Computed values

At the r2SCAN+rVV10 level, C14H11ClN2O4S (P21) shows a convex hull distance ΔE_hull of 264 meV/atom, an E_coh of 5.07 eV per atom and a volumetric mass density of 1.69 g/cc.